trigonal K2NaAg3(CN)6 (space group P-31m, no. 162); r2SCAN; volume of the conventional unit cell (18 atoms) 356.2 Å³
Na3CoF6 (space group R-3); r²SCAN+U; volume of the conventional unit cell (hexagonal axes, 60 atoms) 789.6 Å³; volume per atom 13.16 Å³